Calculated properties

DFT-r2SCAN predicts that Rh$_{2}$Ca$_{3}$Sr$_{2}$ (C2/m) has a unscreened plasma energy of free electrons of 3.02 eV, a least unscreened plasma energy over polarisations of 2.80 eV, a lowest plasmon of 5.95 eV, a plasmonic quality −ε1/ε2 at 633 nm of 0.18, a sunlight absorbed by an opaque piece of 46 % and a daylight through a 10 nm film of 35 %.
DFT-r2SCAN gives In$_{2}$NbTi$_{3}$ (Cmmm) a unscreened plasma energy of free electrons of 1.96 eV, a least unscreened plasma energy over polarisations of 1.78 eV, a lowest plasmon of 14.72 eV, a sunlight absorbed by an opaque piece of 43 %, a daylight through a 10 nm film of 21 % and a width of hyperbolic range of 0.00 eV.
DFT-r2SCAN predicts that Zn$_{6}$AuIr$_{5}$ (Immm) has a unscreened plasma energy of free electrons of 5.61 eV, a least unscreened plasma energy over polarisations of 5.05 eV, a lowest plasmon of 19.75 eV, a plasmonic quality −ε1/ε2 at 633 nm of 0.08, a sunlight absorbed by an opaque piece of 37 % and a daylight through a 10 nm film of 26 %.
DFT-r2SCAN gives Zn$_{2}$Ni$_{2}$Nb (Cmmm) a unscreened plasma energy of free electrons of 5.46 eV, a least unscreened plasma energy over polarisations of 4.81 eV, a lowest plasmon of 14.17 eV, a plasmonic quality −ε1/ε2 at 633 nm of 0.54, a sunlight absorbed by an opaque piece of 34 % and a daylight through a 10 nm film of 25 %.